Calculated properties

Formula; Symmetry; System; Theory; Result
Mn2CrTaO6; R3; -; r2SCAN+U; "shear modulus 92.1 GPa; Young's modulus 240 GPa; Poisson ratio 0.30; density 6.66 g/cm³; hydrostatic bulk modulus 197 GPa; universal anisotropy index 0.17"
BaCuS3Y; P21/m, No. 11; -; DFT-r2SCAN; "electron mass (along b) 0.33 m_e; electron mass (along a) 0.46 m_e; electron mass (normal to the ab plane) 30 m_e"
Al2V2O7; C2/c; -; r2SCAN+U; "quadrupole coupling size (V) 6.83 MHz; highest NQR line (V) 1.41 MHz"
Ir6Zn5Sn; Immm; 193Ir Mössbauer spectrum; DFT-r2SCAN; mean isomer shift against Ir metal -1.29 mm/s